First-principles data

formula, symmetry, case, functional, remark, result
PF3, Ama2, at 2 GPa, G0W0+BSE, -, binding energy of the lowest direct exciton 2.419 eV; energy of the lowest bright exciton 7.666 eV; refractive index at 589 nm with excitons 1.469
CrAsO4, I41md, -, r²SCAN+U, -, electron density of states mass 0.47 m_e; effective density of conduction states at 300 K 8.2e+18 per cm³; distance to the next conduction band of its spin 1.33 eV; hole mass 4.8 m_e; hole density of states mass 4.4 m_e; effective density of valence states at 300 K 2.3e+20 per cm³
Li2AlMoO4, R-3m, -, r²SCAN+U, the magnetic order is undecided, largest atomic moment 0.20 μB; magnetisation 0.06 T; size of the spin polarisation at Fermi level 7 %; lead of parallel spins over the best other order 0.0 meV per magnetic atom
GaAl2PSb2, No. 44, -, PET-MAD-S 1.6 (machine-learned potential), -, volume 26.1 Å³/atom